AgAuGa2S4 (P2221) was studied in PET-OMat-S+D3(BJ) (machine-learned potential), where its volume of the conventional unit cell (16 atoms) equals 337.9 Å³. ZnMgZr2Sc8 (I4/mmm) was studied in MACE-MPA-0 (machine-learned potential), where its unit cell volume equals 556.5 Å³, its number of formula units Z equals 2 and its volume per atom equals 23.19 Å³.